First-principles data

With DFT (r2SCAN), we obtain for skutterudite-type FeAs3 a unit cell volume (32 atoms) of 574.4 Å³.

With PW91, we obtain for K2TaNbO6 (space group Fm-3m) a volume of the conventional unit cell (40 atoms) of 519.2 Å³.

With r2SCAN+SOC, we obtain for HfNbV2C4 (space group Cmmm) a unit cell volume of 167.9 Å³ and a number of atoms in the cell of 16.

Calculations on Ge2SnSi5 (space group Cm) with GFN1-xTB (tight binding) yield a unit cell volume of 396.0 Å³ and a number of formula units Z of 2.